Calculated properties

[AMSET (r²SCAN's bands fitted to HSE06's, with spin-orbit coupling)] Cs3Sb2Br9 (P-3m1), temperature: 300, bands: hse06, carriers: holes, doping: 19: mobility of holes at 300 K by AMSET = 5 cm²/(V s), mobility of holes at 300 K by AMSET along the second-best axis = 2 cm²/(V s), share of polar phonons in the pure crystal's scattering of holes at 300 K = 99 %, rate at which polar phonons scatter holes in the pure crystal at 300 K = 386.9 per ps, mobility with 10¹⁹ holes per cm³ at 300 K by AMSET = 13 cm²/(V s), conductivity with 10¹⁹ holes per cm³ at 300 K by AMSET = 21 S/cm